{"formula": "SrSAt", "sg": "C2/m", "xc": "r2SCAN+rVV10", "S–S nearest-neighbor distance [Å]": 2.14, "NN Sr–S separation [Å]": 3.00, "NN Sr–At separation [Å]": 3.39}
{"formula": "ZrPt9Zn2", "sg": "P4/mmm", "xc": "DFT-r2SCAN", "NN Pt–Zn separation [Å]": 2.72, "Pt–Pt nearest-neighbor distance [Å]": 2.76, "NN Zr–Pt separation [Å]": 2.79}
{"formula": "Sr3SnS4", "sg": "Pmm2", "xc": "r2SCAN+rVV10", "NN Sn–S separation [Å]": 2.72, "NN Sr–S separation [Å]": 2.97}
{"formula": "Ag2CdGeO4", "sg": "I-4", "xc": "DFT-r2SCAN", "NN Ge–O separation [Å]": 1.76, "NN Cd–O separation [Å]": 2.20, "NN Ag–O separation [Å]": 2.35}
{"formula": "IrPt6Cu", "sg": "I4/mmm", "xc": "DFT-r2SCAN", "NN Ir–Pt separation [Å]": 2.69, "NN Pt–Cu separation [Å]": 2.69, "Pt–Pt nearest-neighbor distance [Å]": 2.73}
{"formula": "Ru5InSi4", "sg": "P4/mmm", "xc": "DFT-r2SCAN", "NN Ru–Si separation [Å]": 2.44, "NN Ru–In separation [Å]": 2.86}
{"formula": "CoPdAs", "sg": "P4/nmm", "xc": "DFT-r2SCAN", "NN Co–As separation [Å]": 2.30, "NN Pd–As separation [Å]": 2.45}
{"formula": "FeGeOSe", "sg": "Pca2_1", "xc": "r2SCAN+rVV10", "NN Fe–O separation [Å]": 1.93, "NN Ge–O separation [Å]": 2.01, "NN Fe–Se separation [Å]": 2.51}
{"formula": "V4CP2", "sg": "P-62m", "xc": "DFT-r2SCAN", "NN V–C separation [Å]": 2.01, "NN V–P separation [Å]": 2.36}
{"formula": "CuZn2GaSe4", "sg": "R3m", "xc": "DFT-r2SCAN", "NN Cu–Se separation [Å]": 2.35, "NN Zn–Se separation [Å]": 2.38, "NN Ga–Se separation [Å]": 2.45}
{"formula": "RbCaNpBr6", "sg": "P-31c", "xc": "r2SCAN+U", "NN Ca–Br separation [Å]": 2.90, "NN Np–Br separation [Å]": 2.92, "NN Rb–Br separation [Å]": 3.46}
{"formula": "SrYCuTe3", "sg": "P2_1/m", "xc": "r2SCAN+rVV10", "NN Cu–Te separation [Å]": 2.65, "NN Y–Te separation [Å]": 3.00, "NN Sr–Te separation [Å]": 3.33}
{"formula": "Pu3I3Cl5", "sg": "Amm2", "xc": "r2SCAN+rVV10", "NN Pu–Cl separation [Å]": 2.76, "NN Pu–I separation [Å]": 3.09}
{"formula": "GaAtCl", "sg": "C2/m", "xc": "r2SCAN+rVV10", "NN Ga–Cl separation [Å]": 2.17, "NN Ga–At separation [Å]": 2.77}
{"formula": "Rb4(O2)3", "sg": "P1", "xc": "DFT-r2SCAN", "O–O nearest-neighbor distance [Å]": 1.37, "NN Rb–O separation [Å]": 2.76}
{"formula": "C5H10N10O2", "sg": "P-1", "xc": "r2SCAN+rVV10", "NN H–N separation [Å]": 1.03, "NN C–H separation [Å]": 1.09, "N–N nearest-neighbor distance [Å]": 1.13, "NN C–N separation [Å]": 1.17, "NN O–N separation [Å]": 1.24}
{"formula": "La3C3Cl2", "sg": "P2_1/c", "xc": "DFT-r2SCAN", "C–C nearest-neighbor distance [Å]": 1.33, "NN La–C separation [Å]": 2.43, "NN La–Cl separation [Å]": 2.94}
{"formula": "La6Al2SiSe14", "sg": "P3", "xc": "r2SCAN+rVV10", "NN Si–Se separation [Å]": 2.25, "NN Al–Se separation [Å]": 2.33, "NN La–Se separation [Å]": 2.97}
{"formula": "IrAuZn2", "sg": "Cmmm", "xc": "DFT-r2SCAN", "NN Au–Zn separation [Å]": 2.67, "NN Ir–Zn separation [Å]": 2.67}
{"formula": "NbV4Ni4P4", "sg": "I4/m", "xc": "DFT-r2SCAN", "NN Ni–P separation [Å]": 2.16, "NN V–P separation [Å]": 2.44, "NN Nb–P separation [Å]": 2.52}
{"formula": "Co2NiPtN", "sg": "P4/mmm", "xc": "DFT-r2SCAN", "NN Co–N separation [Å]": 1.89, "NN Ni–N separation [Å]": 1.92, "NN Ni–Pt separation [Å]": 2.67}
{"formula": "Cu4TeSe3", "sg": "Pmn2_1", "xc": "DFT-r2SCAN", "NN Cu–Se separation [Å]": 2.35, "NN Cu–Te separation [Å]": 2.52}
{"formula": "Sr2TeSe5", "sg": "P2_12_12", "xc": "r2SCAN+rVV10", "Se–Se nearest-neighbor distance [Å]": 2.42, "NN Te–Se separation [Å]": 2.63, "NN Sr–Se separation [Å]": 3.06}
{"formula": "Zr3Rh2IrZn3", "sg": "P-62m", "xc": "DFT-r2SCAN", "NN Ir–Zn separation [Å]": 2.57, "NN Rh–Zn separation [Å]": 2.64, "NN Zr–Rh separation [Å]": 2.78}